Computed values

Bi2STeCl2 in P3m1 by r2SCAN+D3(BJ)-ATM => unit cell volume 184.7 Å³, number of atoms in the cell 6
La2PdZn2 in C2/m by SG4 => unit cell volume (Z = 2) 219.6 Å³
CsAgTeO3 in No. 1 by r2SCANh => unit cell volume 137.4 Å³, number of formula units Z 1, volume per atom 22.90 Å³
Ag2ZnSiSe2Te2 in No. 5 by PET-MAD-S 1.6 (machine-learned potential) => unit cell volume 429.3 Å³, number of atoms in the cell 16
Nb2Ge in No. 140 by DFT (r2SCAN) => unit cell volume (Z = 4) 204.4 Å³
MgGaB2C2 in Pmm2 by DFT-PBEsol => unit cell volume (Z = 1) 63.77 Å³
LiAu5Al in P4/mmm by DFT (r2SCAN) => unit cell volume (7 atoms) 121.2 Å³, volume per atom 17.31 Å³
CuAg3TiTe4 in I222 by DFT (r2SCAN) => unit cell volume (18 atoms) 503.1 Å³, volume per atom 27.95 Å³